Calculated properties

| Compound | Theory | Shortest interatomic distance across the interface [Å] | Interface dipole potential [eV] |
|---|---|---|---|
| TiSi$_{2}$(010) (Cmcm)/tetragonal HfO$_{2}$(001) interface | r²SCAN+rVV10 | 1.96 | -0.18 |